Task: estimate the r2SCAN+U result for CaCo₄O₅ [I4̄, tetragonal].
Answer: volume of the unit cell (Z = 2) 255.8 Å³ and volume per atom 12.79 Å³

Q: What does PET-MAD-S 1.6 (machine-learned potential) give for Cd₄SSe₂Te [P4/mmm, tetragonal]?
A: The volume of the unit cell (8 atoms) is 189.7 Å³ and the volume per atom is 23.71 Å³.

Q: What does PET-OMAD-S (machine-learned potential) give for MgZnO₂ [P4/mmm, tetragonal]?
A: The volume of the unit cell is 38.20 Å³ and the number of formula units Z is 1.

Task: estimate the hybrid DFT (HSE06) result for Al2H6B3C3P5O20 [P21].
Answer: volume of the unit cell (Z = 2) 844.0 Å³ and volume per atom 10.82 Å³

Task: estimate the PET-MAD-S 1.6 (machine-learned potential) result for Al₂PAs [F4̄3m, cubic].
Answer: volume of the unit cell (64 atoms) 1389 Å³

Task: estimate the WC result for RbKLaYO₄ [P2/m, monoclinic].
Answer: volume of the unit cell (8 atoms) 139.5 Å³ and volume per atom 17.44 Å³

Q: What does DFT (r2SCAN) give for FeAuSb₄ [P2/m, monoclinic]?
A: The volume of the unit cell is 142.6 Å³ and the number of formula units Z is 1.

Task: estimate the DFT (PBE) result for KOs₂S₆ [Fd3̄m, cubic].
Answer: volume of the unit cell (72 atoms) 1732 Å³

Task: estimate the vdW-DF-cx result for anatase (titanium dioxide).
Answer: volume of the unit cell 136.9 Å³ and number of formula units Z 4

Task: estimate the DFT (r2SCAN) result for Ti₂N₂O [C2/m, monoclinic].
Answer: volume of the unit cell (Z = 4) 217.7 Å³

Task: estimate the DFT (r2SCAN) result for Hf₂Zr [Cmcm, orthorhombic].
Answer: volume of the unit cell (12 atoms) 272.8 Å³

Task: estimate the DFT (r2SCAN) result for Ca₃PdGa₂ [Pnma, orthorhombic].
Answer: volume of the unit cell (Z = 4) 624.2 Å³

Q: What does DFT (LDA) give for Th₂AsI₂ [R3̄m, rhombohedral]?
A: The volume of the unit cell (hexagonal axes, 15 atoms) is 478.6 Å³ and the volume per atom is 31.91 Å³.

Task: estimate the DFT (r2SCAN) result for CuBS₂ [P6₃/m, hexagonal].
Answer: volume of the unit cell 470.2 Å³ and number of formula units Z 6

Task: estimate the RPBE+D3 result for SnMgO₂ [P4mm, tetragonal].
Answer: volume of the unit cell (Z = 1) 68.03 Å³

Task: estimate the r2SCAN+rVV10 result for SrCl₂·2H₂O [C2/c, monoclinic].
Answer: volume of the unit cell 469.8 Å³ and number of formula units Z 4

Task: estimate the r2SCAN+rVV10 result for Pt₃Ag₂Cu [P3̄m1, trigonal].
Answer: volume of the unit cell (Z = 1) 90.01 Å³ and volume per atom 15.00 Å³

Task: estimate the SCAN result for chalcopyrite AgInSe2 [I-42d].
Answer: volume of the unit cell 444.8 Å³, number of atoms in the cell 16 and volume per atom 27.80 Å³

Task: estimate the CHGNet 0.3.0 (machine-learned potential) result for TiBiFe₂O₆ [R3, rhombohedral].
Answer: volume of the unit cell (hexagonal axes, 30 atoms) 364.2 Å³ and volume per atom 12.14 Å³

Q: What does rev-vdW-DF2 give for AgAl [I4₁/amd, tetragonal]?
A: The volume of the unit cell (8 atoms) is 136.0 Å³.

Task: estimate the PET-OMat-S (machine-learned potential) result for CsRbCa₂Sb₂ [P4mm, tetragonal].
Answer: volume of the unit cell 257.7 Å³ and number of formula units Z 1

Task: estimate the HSE03 result for TaWAu8 [Cmmm].
Answer: volume of the unit cell (20 atoms) 344.8 Å³

Q: What does DFT (r2SCAN) give for PbHfO₃ (lead hafnate) [Ima2, orthorhombic]?
A: The volume of the unit cell (Z = 4) is 300.8 Å³.

Q: What does r2SCAN+rVV10 give for In3GaO6 [R3]?
A: The volume of the unit cell (hexagonal axes, 30 atoms) is 353.7 Å³.